DFT results

Formula; Space group; Method; Result
Pb3TeSe8; R-3m; DFT-LDA; "unit cell volume (hexagonal axes) 932.9 Å³; number of formula units Z 3"
Rh4Ni3Sn; I4/mmm; MACE-MPA-0 (machine-learned potential); "cell volume 218.9 Å³; number of formula units Z 2; volume per atom 13.68 Å³"
Y₅Zn₂Sb; I4/mcm; r2SCAN meta-GGA; cell volume V (Z = 4) 839.4 Å³
RhAsSe; P2₁3; r2SCAN meta-GGA; "unit cell volume 212.7 Å³; number of atoms in the cell 12; volume per atom 17.72 Å³"
FeCoNi4; C2/m; r2SCAN meta-GGA; "cell volume (12 atoms) 128.6 Å³; volume per atom 10.72 Å³"
NbTa₂C₃; P3̄m1; MACE-MPA-0 (machine-learned potential); "unit-cell volume (6 atoms) 67.64 Å³; volume per atom 11.27 Å³"
Li₂SnF₆; P4₂/mnm; HSE06 hybrid DFT; "volume of the unit cell 206.0 Å³; number of formula units Z 2"
AlB2-type TaB₂; -; GGA-PBEsol; conventional cell volume (3 atoms) 27.09 Å³
Au₂Cu₃NiSn₂; Amm2; HSE06 hybrid DFT; cell volume V (Z = 2) 251.9 Å³
InGa₃AlP₅; Imm2; GGA-PBE; "conventional cell volume 438.9 Å³; number of formula units Z 2"
Zr₂V₂CN; P2/m; SG4; volume of the conventional unit cell (6 atoms) 79.67 Å³
NbV2W9; Immm; HSE12s; unit-cell volume (24 atoms) 370.1 Å³
Ti₆Ru₉Sn₄; I4̄; r2SCAN meta-GGA; "cell volume (Z = 2) 597.4 Å³; volume per atom 15.72 Å³"
Al; Fm-3m; rVV10; "unit cell volume (4 atoms) 65.48 Å³; volume per atom 16.37 Å³"
NaNb(BO₃)₂; R3̄c; r2SCAN meta-GGA; "cell volume (hexagonal axes, Z = 6) 669.6 Å³; volume per atom 11.16 Å³"
TlNi₂S₂; I4/mmm; r2SCAN meta-GGA; "cell volume V (10 atoms) 183.4 Å³; volume per atom 18.34 Å³"
ScIrSi₃; I4mm; AM05; conventional cell volume (10 atoms) 159.7 Å³
Li₆AsPS₂Se₆; Cm; r2SCAN meta-GGA; "unit-cell volume (Z = 2) 718.2 Å³; volume per atom 22.44 Å³"
Sr₄As₂BrI; R3̄m; SevenNet-0 (machine-learned potential); "conventional cell volume (hexagonal axes) 840.5 Å³; number of formula units Z 3"
La2Ni2Ag; Cmmm; r2SCAN meta-GGA; unit cell volume (10 atoms) 219.3 Å³
CuPt-ordered InGaSb₂; R3m; CHGNet 0.3.0 (machine-learned potential); "unit cell volume (hexagonal axes) 397.5 Å³; number of formula units Z 3"
K₂CO₃; P6₃/mmc; rev-vdW-DF2; "unit cell volume 194.5 Å³; number of atoms in the cell 12"
Ga₂Al₂Te₅Se; Cm; DFT-LDA; "conventional cell volume 533.2 Å³; number of atoms in the cell 20"
HfGe₃O₈; C2/m; PET-OMat-S (machine-learned potential); "cell volume V (24 atoms) 251.4 Å³; volume per atom 10.48 Å³"
LuCuSn; P6₃mc; r2SCAN meta-GGA; conventional cell volume (Z = 2) 122.4 Å³
K₄₀Cu₇AsO₁₆Se₈; Fmm2; HSEsol; "volume of the unit cell 7618 Å³; number of formula units Z 4"
Pd5Ag2Au5; P-4m2; r2SCAN meta-GGA; "cell volume 196.1 Å³; number of formula units Z 1"
Si-III; -; DFT-LDA; "unit-cell volume 282.1 Å³; number of atoms in the cell 16; volume per atom 17.63 Å³"
Nb₅In₂; I4/mmm; r2SCAN meta-GGA; "volume of the unit cell 272.2 Å³; number of formula units Z 2; volume per atom 19.44 Å³"
MnPtZn; Imm2; r2SCAN meta-GGA; unit-cell volume (6 atoms) 86.70 Å³
CeCo₃Al₆; Pmma; r2SCAN meta-GGA; "volume of the unit cell 302.2 Å³; number of atoms in the cell 20"
YHf₄Fe₅; P4/mmm; GGA-PBEsol; "cell volume 153.0 Å³; number of atoms in the cell 10"